{"compound": "VPdAsO", "space_group": "P4/nmm", "method": "r2SCAN meta-GGA", "first-neighbor distance r(V–O) [Å]": 2.03, "first-neighbor distance r(Pd–As) [Å]": 2.55}
{"compound": "VCo5", "space_group": "Cmmm", "method": "DFT (PBEsol)", "remark": "doubtful", "total magnetic moment per atom [μB per atom]": 0.7}
{"compound": "Ti6Si2BC", "space_group": "C2/m", "system": "(001) plane strained biaxially by +1%", "method": "TM", "density of states N(E) averaged over approximately EF ± 0.2 eV [states/eV per atom]": 0.665}
{"compound": "Zr4Rh3Au", "space_group": "Imm2", "method": "r2SCAN meta-GGA", "total DOS at the Fermi energy calculated with SOC [per eV per atom]": 0.79}
{"compound": "lithium metaborate", "space_group": "I-42d", "system": "Ge incorporated on the B sublattice (Ge_B)", "method": "r2SCAN with HSE06 band edges", "remark": "further charges may be stable", "N_unpaired (q = +1)": 0.00, "N_unpaired (q = -1)": 0.00, "N_unpaired (q = -2)": 1, "N_unpaired (q = -3)": 0.00}
{"compound": "ordered Cd0.25Hg0.75S0.25Te0.75", "space_group": "Amm2", "system": "(001) plane strained biaxially by +1.6%", "method": "DFT (PBEsol)", "minimum optical phonon frequency ω_min at the Γ point (imaginary modes negative) [1/cm]": 15.89}
{"compound": "Rb3CaPb2F9", "space_group": "P-3m1", "method": "HSE06 hybrid DFT", "theoretical energy band gap [eV]": 5.3}
{"compound": "ordered In0.25Al0.5Ga0.25As0.5P0.5", "space_group": "Pmm2", "method": "WC", "ΔH_mix relative to InGa3As2P2 (Pmm2) and InAl3As2P2 (Pmm2) [meV/atom]": 0.225}